formula; symmetry; method; unscreened plasma energy of the conduction electrons [eV]; minimum unscreened plasma energy over polarizations [eV]; lowest plasmon energy ħω_pl [eV]; solar energy absorption of an opaque layer [%]; visible light transmittance of a 10 nm film [%]; width of the photon-energy range with hyperbolic dispersion [eV]
LiTlTeSe3; Cmcm; r2SCAN+rVV10; 2.23; 0.93; 15.38; 50; 19; 0.00